Calculated properties

A Mg–N defect pair ($\mathrm{Mg_{Sc}}$–$\mathrm{N_{O}}$) in C-type Sc$_2$O$_3$ was studied in HSE, where its binding energy (positive if they attract) (Mg_Sc(-1) + N_O(+4) → Mg_Sc–N_O(+3)) equals 1.62 eV, its binding energy (positive if they attract) (Mg_Sc(-1) + N_O(+3) → Mg_Sc–N_O(+2)) equals 1.84 eV, its binding energy (positive if they attract) (Mg_Sc(-1) + N_O(+2) → Mg_Sc–N_O(+1)) equals 0.82 eV, its binding energy (positive if they attract) (Mg_Sc(-1) + N_O(+1) → Mg_Sc–N_O(0)) equals 0.48 eV, its binding energy (positive if they attract) (Mg_Sc(-1) + N_O(0) → Mg_Sc–N_O(-1)) equals 0.08 eV and its binding energy (positive if they attract) (Mg_Sc(-1) + N_O(-1) → Mg_Sc–N_O(-2)) equals -0.57 eV.
Within r²SCAN, Zn$_5$Rh$_8$B$_4$ in No. 65 is found to have a resistivity times mean free path along worst axis of 36.0 ×10⁻¹⁶ Ω m².
Within a dielectric-dependent hybrid + spin-orbit coupling, the junction between Sr$_x$Pb$_{1-x}$TiO$_3$ (x = 0.5) and SrGeO$_3$, strained to SrGeO$_3$ (001) is found to have a hole barrier from the first layer into the second of 1.472 eV, a theoretical first layer's gap of 2.214 eV and a theoretical second layer's gap of 2.571 eV.
Sc2V2C3 in P4/mmm (double counting: fixed, bands: r2scan, kelvin: 600) was studied in r2SCAN+DMFT at 600 K with a fixed double counting, paramagnetic, where its paramagnet's gap by DMFT equals 0.0 eV, its mass enhancement by DMFT equals 1.20, its lasting local moment by DMFT equals 0.20 μB and its instantaneous local moment by DMFT equals 1.814 μB.
PtCo$_2$ in No. 71 was studied in r²SCAN, where its states at Fermi level with spin-orbit coupling equals 0.99 per eV per atom and its cohesive energy with spin-orbit coupling equals 4.85 eV/atom.
LiYb2OsO6 in P21/c was studied in r²SCAN, where its electron density of states mass equals 17 m_e, its effective density of conduction states at 300 K equals 1.7e+21 per cm³, its distance to the next conduction band of its spin equals 0.05 eV, its hole mass equals 5.0 m_e, its hole density of states mass equals 11 m_e and its effective density of valence states at 300 K equals 8.8e+20 per cm³.
Al$_2$ZnSrO$_5$ in No. 5 was studied in r²SCAN, where its density equals 4.362 g/cm³, its mean distance to the nearest neighbour equals 1.853 Å, its lattice constant a equals 7.085 Å, its lattice constant b equals 10.05 Å, its lattice constant c equals 3.137 Å and its β of the conventional cell equals 102.1 °.
GaPdF$_6$ in No. 2 was studied in r²SCAN (remark: without LO-TO splitting), where its highest zone-center phonon equals 613 cm-1.
Within r²SCAN, Os$_3$Ba$_2$KO$_{12}$ in No. 166 is found to have a field gradient Vzz (K) of 0.36 ×10²¹ V/m², a field gradient's asymmetry (K) of 0.00, a quadrupole coupling size (K) of 0.522 MHz, a highest NQR line (K) of 0.261 MHz, a field gradient Vzz (Ba) of -5.67 ×10²¹ V/m² and a field gradient's asymmetry (Ba) of 0.00.
Within HSE06 with spin-orbit coupling, Rb$_4$GeP$_4$S$_{12}$ in No. 15 (lattice parameters and atomic positions from r2SCAN+rVV10) is found to have a theoretical least direct gap of 3.20 eV.
Within r²SCAN, Sc2Pd3Ga2 in C2/m is found to have a wavelength (dip in reflectance) of 460 nm and a reflectance (dip in reflectance) of 43 %.
CoTeI in No. 59 was studied in rVV10 (remark: without LO-TO splitting), where its highest zone-center phonon equals 232 cm-1.
glassy 64.9HfO$_2$·32SiO$_2$·3.1Al$_2$O$_3$ was studied in r2SCAN with HSE06's shift (remark: a learned potential made the glass), where its theoretical Tauc gap equals 5.908 eV and its refractive index at 633 nm equals 1.864.
a crystalline HfV electrode on Al$_2$O$_3$ was studied in r2SCAN with HSE06 band edges (remark: a learned potential made the glass; doubtful), where its hole barrier equals 4.637 eV.
Within r2SCAN+rVV10, Be$_4$P$_2$S in No. 137 is found to have a bulk modulus of 97 GPa.
Re$_2$Tl$_3$OCl$_{10}$ in No. 139 was studied in r2SCAN+rVV10, where its electron mass (in the ab plane) equals 8.4 m_e and its electron mass (along c) equals 3.7 m_e.
the Fm$\bar{3}$m LiCl(100)/Fm$\bar{3}$m PbSe(110) heterojunction was studied in r2SCAN+rVV10 with HSE06 band edges, where its valence offset (film less substrate) equals -3.03 eV and its conduction offset (film less substrate) equals 4.55 eV.
The (10-11) surface of ScAlTeO6 in P-31c (ending in half a plane of ScO2 over Al) was studied in r²SCAN, where its filled surface states above valence top equals 0.44 eV, its empty surface states below conduction bottom equals 0.24 eV and its tensile surface stress averaged over directions equals -0.3 N/m.
Pt7Ga2Sn in I4/mmm was studied in r²SCAN, where its reflectance (450 nm) equals 59 %, its reflectance (550 nm) equals 61 %, its reflectance (633 nm) equals 61 % and its reflectance (650 nm) equals 62 %.
Within r²SCAN, Zr$_6$C$_2$O in No. 58 is found to have a plasma frequency of 2.12 eV, a rms Fermi velocity of 2.08 ×10⁵ m/s, a resistivity times mean free path of 24.7 ×10⁻¹⁶ Ω m², a lowest plasma frequency of 1.69 eV, a highest plasma frequency of 2.47 eV and a resistivity times mean free path along best axis of 17.7 ×10⁻¹⁶ Ω m².
Within GGA-PBEsol, GdOCl in No. 129 is found to have a volume of 16.9 Å³/atom.
WMg$_2$Se$_4$ in No. 11 was studied in r2SCAN+rVV10, where its volume equals 20.6 Å³/atom.
Within r2SCAN+rVV10, a (100)-oriented Cd$_3$Hg$_7$AgGdTe$_4$Se$_8$ surface in No. 1 is found to have a surface energy of 0.27 J/m2.
IrPtCuS$_4$ in No. 74 was studied in r²SCAN, where its cohesive energy with spin-orbit coupling equals 4.39 eV/atom.